Computed values

Formula, Space group, Method, Conduction-band Fröhlich electron–phonon coupling constant, Electron polaron stabilization energy [meV], Polaron-renormalized electron effective mass [m0], Valence-band Fröhlich constant, Binding energy of the hole polaron [meV], Polaron-renormalized hole effective mass [m0]
tantalum iridium antimonide (Ta4Ir5Sb5), "I-4, no. 82", DFT-r2SCAN, 0.302, 8.3, 0.63, 0.352, 9.7, 0.80